Simulation summary

When CoPt9In2 (P4/mmm) is calculated with r²SCAN, the average Bader charge of Co is 0.81 e, the average Bader charge of Pt is -0.34 e and the average Bader charge of In is 1.14 e.

When Ag_{Bi} in Y3BiO6 (R-3) is calculated with the study of a defect (r²SCAN, against HSE06's band edges), the mid-gap defect formation energy in the most favourable chemical-potential limit is -0.87 eV.

We ran r²SCAN with HSE06 band edges on Ag_{i} in silver cobalt oxide (AgCoO2) (P6_3/mmc) (remark: further charges may be stable) and found that its number of unpaired electrons in the +1 charge state is 0.00 and its number of unpaired electrons in the 0 charge state is 1.

When Mg4RhIn3 (P4/mmm) is calculated with r²SCAN, the Rh 4d orbital occupancy per atom is 8.9, the normalized first moment of the occupied Rh 4d projected density of states about EF is -2.07 eV, the In 5s orbital occupancy per atom is 1.4, the normalized first moment of the occupied In 5s projected density of states about EF is -5.49 eV, the In 5p orbital occupancy per atom is 2.7 and the normalized first moment of the occupied In 5p projected density of states about EF is -3.07 eV.

We ran r²SCAN on the (0001) surface of Mg3Au2Zn (P-3m1) and found that its surface formation energy is 0.87 J m⁻².

When MnAlSi (I4mm) is calculated with HISS, the wavenumber of the lowest-lying optical phonon at the Brillouin zone centre (negative if imaginary) is 324.8 cm-1.

We ran r²SCAN+U shifted to the HSE06 gap on CsMoP2O7 (P2_1/c) and found that its refractive index in the long-wavelength limit is 1.72, its ε_inf is 2.97, its refractive index at 589 nm is 1.75, its long-wavelength birefringence is 0.021, its Δn at 589 nm is 0.024 and its Abbe number (νd) is 43.

When barium manganite (BaMnO3) (P6_3cm) is calculated with r²SCAN+U, the pressure coefficient of the band gap dE_g/dP is 3.3 meV/GPa, the calculated derivative of the band gap with respect to ln V is -0.25 eV, the calculated dE_g^dir/d ln V is -0.25 eV, the log-log slope of magnetic moment versus volume is 0.31 and the inverse volume compressibility is 75.1 GPa.

We ran QSGW with the vertex on CaZn7O8 (P3m1) and found that its bandgap Eg (QSGW + vertex) is 4.40 eV.

When TiV (P4/nmm) is calculated with r²SCAN, the density is 5.18 g/cc.

We ran r²SCAN + SOC on KNdPdO3 (C2/m) (remark: The undoped crystal's own electrons and holes change the coefficient by 10 μV/K or more up to 10¹⁸ per cm³ at 600 K and up to 10²⁰ at 900 K, and the second set's often at heavier doping and lower temperature too. Those values, of which some even have their sign reversed, hang on the gap, and on giving electrons and holes the same relaxation time. r2SCAN usually makes a gap too narrow. In the DFT code and without spin-orbit coupling, HSE06 gives these bands a gap of 2.35 eV) and found that its thermoelectric power of the undoped crystal along its lowest-resistivity direction at 600 K is -555 μV/K, its thermoelectric power of the undoped crystal along its lowest-resistivity direction at 900 K is -396 μV/K, its S (undoped, second-best conducting axis, 600 K) is -617 μV/K, its S (undoped, second-best conducting axis, 900 K) is -409 μV/K, its undoped Seebeck coefficient along the third-best conducting direction at 600 K is 122 μV/K and its undoped Seebeck coefficient along the third-best conducting direction at 900 K is 74 μV/K.

When Yb3GaC (Pm-3m) is calculated with r²SCAN, the magnetic moment at the Yb site is 0.43 Bohr magnetons, the magnetic moment at the Ga site is 0.30 Bohr magnetons and the magnetic moment at the C site is 0.20 Bohr magnetons.

When LiPF (P-3m1) is calculated with r²SCAN+rVV10 shifted to the HSE06 gap, the refractive index at 589 nm (E ⊥ c) is 2.61 and the refractive index at 589 nm for light polarized along c is 1.94.

When Cs3Rb3Te2Se4 (P-62m) is calculated with r²SCAN+rVV10, the E(VB) − E(VB−1) is 0.00 eV.

We ran HSE on K2NaSmCl6 (P2_1/c) (remark: 4f levels left out) and found that its calculated bandgap energy is 6.68 eV.

When Fe4CoPd3 (P4/mmm) is calculated with HSE, the electronic density of states near the Fermi level (within about 0.2 eV) is 0.363 states/eV per atom, the spin polarization around the Fermi energy is -46.37 % and the largest atomic spin magnetic moment is 3.487 Bohr magnetons.

We ran HSE on La_{Ba} in CaAl2Si2-type BaCd2As2 and found that its donor level (+1/0) above Ev is 0.98 eV and its donor level (+1/0) below Ec is 0.00 eV.

When Hg3SiSe2F6 (P-3m1) is calculated with r²SCAN+rVV10 shifted to the HSE06 gap, the refractive index in the long-wavelength limit is 2.11, the ε_inf is 4.43, the refractive index at 589 nm is 2.20, the long-wavelength birefringence is 0.103, the Δn at 589 nm is 0.116 and the Abbe number (νd) is 17.

When Al_{Zr} in NaCuZrS3 (Cmcm) is calculated with r²SCAN with HSE06 band edges, the acceptor level (0/-1) above Ev is 0.01 eV and the acceptor level (0/-1) below Ec is 1.40 eV.

We ran r²SCAN on ZnHg2SSe2 (P3m1) (P = 6 GPa) and found that its (V − V0)/V0 is -6.628 %.

When the S 2p core level of Sb4Se3S3 (P21/m) (reference: 2H-TaS2, in space group 194) is calculated with r²SCAN, the binding energy relative to the valence band maximum is 160.78 eV, the core-level shift is -0.03 eV, the initial-state component of the XPS chemical shift is 0.00 eV and the screening correction to the initial-state core-level shift is -0.03 eV.

When Ir4InB4 (P42/n) is calculated with r²SCAN, the electronic density of states at the Fermi level N(EF) is 0.19 per eV per atom.

We ran r²SCAN+rVV10 on EuCl3·6H2O (P2/c) and found that its magnetic moment at the Eu site is 5.97 Bohr magnetons.

We ran r²SCAN on CsRbHOCl (P1) (biaxially strained by -0.75% in the (001) plane) and found that its wavenumber of the lowest-lying optical phonon at the Brillouin zone centre (negative if imaginary) is 28.68 cm-1.